According to GGA-PBE, ScIn2GaO6 [#146] has a unit cell volume (hexagonal axes, Z = 3) of 364.0 Å³.
According to GGA-PBEsol, ordered In0.2Al0.8Sb0.2As0.8 [#44] has a unit cell volume (20 atoms) of 500.7 Å³.
At the HSE06+D3(BJ) level, Mg2Ga2S2Se3 [#164] shows a conventional cell volume of 188.0 Å³ and a number of atoms in the cell of 9.
According to MACE-MPA-0 (machine-learned potential), Ir4NiCu3 [P2] has a unit cell volume of 105.8 Å³ and a number of atoms in the cell of 8.
According to r²SCAN, Li2HgGa [#216] has a cell volume (16 atoms) of 260.2 Å³.
According to PET-OMat-S (machine-learned potential), CsAcSeTe [#160] has a unit cell volume (hexagonal axes, Z = 3) of 516.1 Å³.
At the SevenNet-0 (machine-learned potential) level, Ca2Al3GaB4O14 [R3] shows a cell volume V (hexagonal axes) of 976.9 Å³, a number of atoms in the cell of 72 and a volume per atom of 13.57 Å³.
At the r2SCANh level, SrAgAsO4 [#63] shows a cell volume of 423.4 Å³ and a number of atoms in the cell of 28.
At the r²SCAN level, WC-type MoN shows a unit cell volume of 20.23 Å³, a number of atoms in the cell of 2 and a volume per atom of 10.11 Å³.
According to GAM, CuAlS2 [P63/mmc] has a unit-cell volume (8 atoms) of 152.3 Å³.
At the PW91 level, CrFeNiCu [#99] shows a unit cell volume (Z = 1) of 45.94 Å³.
According to r²SCAN, KLiGeS2 [#11] has a unit cell volume of 241.7 Å³, a number of atoms in the cell of 10 and a volume per atom of 24.17 Å³.
According to r2SCAN+U, Ba2UNpO6 [#2] has a cell volume (10 atoms) of 172.1 Å³ and a volume per atom of 17.21 Å³.
According to GGA-PBE, Co2PtNi4 [C2/m] has a unit cell volume (14 atoms) of 165.7 Å³.
At the PBE+D3 level, SrPbAsBr [#25] shows a unit-cell volume of 172.0 Å³ and a number of formula units Z of 1.
According to PET-OMAD-S (machine-learned potential), Ga2Al4AsBi5 [#156] has a volume of the unit cell (12 atoms) of 362.8 Å³ and a volume per atom of 30.24 Å³.
At the r2SCAN+rVV10 level, BaCu [#194] shows a volume of the unit cell of 278.5 Å³, a number of formula units Z of 4 and a volume per atom of 34.81 Å³.
According to optPBE-vdW, Ta6CN5 [Amm2] has a unit cell volume (24 atoms) of 282.4 Å³.
According to DFT-LDA, Li2ClBr [R-3m] has a unit cell volume (hexagonal axes) of 204.1 Å³, a number of formula units Z of 3 and a volume per atom of 17.01 Å³.
According to r2SCAN+rVV10, PaTe5 [Cmcm] has a unit cell volume of 831.6 Å³, a number of atoms in the cell of 24 and a volume per atom of 34.65 Å³.
At the PET-OMAD-S (machine-learned potential) level, GaAlAsBi [#25] shows a volume of the unit cell (Z = 1) of 108.2 Å³.
According to r²SCAN, Sc4C2S [Cmcm] has a cell volume of 434.3 Å³ and a number of formula units Z of 4.
According to r²SCAN, SrVF6 [#225] has a volume of the conventional unit cell of 617.8 Å³, a number of atoms in the cell of 32 and a volume per atom of 19.31 Å³.
According to r²SCAN, CsLaSeTe [#160] has a volume of the unit cell (hexagonal axes) of 480.0 Å³ and a number of atoms in the cell of 12.
According to r²SCAN, InCuSnS3 [Ama2] has a unit cell volume of 501.5 Å³ and a number of formula units Z of 4.
At the GFN1-xTB (tight binding) level, CSi5 [#21] shows a unit cell volume of 429.1 Å³ and a number of atoms in the cell of 24.
At the r²SCAN level, Fe2As3Te [#6] shows a unit cell volume of 101.6 Å³, a number of atoms in the cell of 6 and a volume per atom of 16.94 Å³.
According to r2SCAN+U, Fe2Ga2VO8 [C2/m] has a cell volume V of 585.0 Å³ and a number of atoms in the cell of 52.
According to SevenNet-l3i5 (machine-learned potential), IrPdGe [#189] has a conventional cell volume (9 atoms) of 138.9 Å³.
According to r²SCAN, fluorite-type MgF2 has a conventional cell volume (Z = 4) of 119.3 Å³.
According to GGA-PBEsol, MgCd3Se4 [P-43m] has a volume of the conventional unit cell of 220.9 Å³ and a number of formula units Z of 1.
At the r²SCAN level, Cd4TeSe2S [Cm] shows a cell volume (32 atoms) of 943.9 Å³.